With r2SCAN meta-GGA, we obtain for Nb2NiGa3 [P6_3/mmc, no. 194] a cell volume V (Z = 2) of 174.4 Å³.

Calculations on Sr2ZnPbS4 [P2/m] with mBEEF yield a cell volume V (8 atoms) of 207.5 Å³ and a volume per atom of 25.94 Å³.

With r²SCAN+D3(BJ), we obtain for MoGe2 [Pnma] a cell volume V (12 atoms) of 185.7 Å³ and a volume per atom of 15.48 Å³.

With DFT-LDA, we obtain for ordered Zr0.5Ti0.5O2 [Pmmn, no. 59] a cell volume V of 121.2 Å³ and a number of atoms in the cell of 12.

With DFT (PBE), we obtain for Nb2CrSi6 [C222, no. 21] a cell volume V (18 atoms) of 250.3 Å³ and a volume per atom of 13.91 Å³.

Calculations on LiBa2CuO4 [P4/mmm, no. 123] with HSE06 hybrid DFT yield a cell volume V (Z = 1) of 121.2 Å³.

Calculations on Hf3ZrTiSe10 [Cm, no. 8] with rVV10 yield a cell volume V (30 atoms) of 756.4 Å³.

With DFT (PBEsol), we obtain for Tl3SbF6 [R3, no. 146] a cell volume V (hexagonal axes) of 590.8 Å³ and a number of atoms in the cell of 30.

With DFT (PBEsol), we obtain for Mn3FeCo2Ni6 [Pmm2, no. 25] a cell volume V of 128.6 Å³, a number of formula units Z of 1 and a volume per atom of 10.71 Å³.

Calculations on La6As2PSb3 [C2/m] with rev-vdW-DF2 yield a cell volume V of 763.8 Å³ and a number of formula units Z of 2.

With r2SCAN meta-GGA, we obtain for Ca3Pt7B2 [R-3m, no. 166] a cell volume V (hexagonal axes) of 593.6 Å³, a number of formula units Z of 3 and a volume per atom of 16.49 Å³.

With r2SCAN meta-GGA, we obtain for Sr2LaLuF10 [C2] a cell volume V (28 atoms) of 396.0 Å³ and a volume per atom of 14.14 Å³.

With r2SCAN meta-GGA, we obtain for ordered In0.5Al0.5Te [Cm, no. 8] a cell volume V (16 atoms) of 524.4 Å³.

Calculations on PdSiS3 [C2/m, no. 12] with r²SCAN+rVV10 yield a cell volume V (Z = 4) of 414.6 Å³ and a volume per atom of 20.73 Å³.

Calculations on Na2V2(PO4)(SO4)F3 [P4_2/m, no. 84] with r²SCAN+U yield a cell volume V of 436.9 Å³ and a number of atoms in the cell of 34.

Calculations on Fe2Co5 [C2/m, no. 12] with EAM (force field) yield a cell volume V (Z = 2) of 157.4 Å³.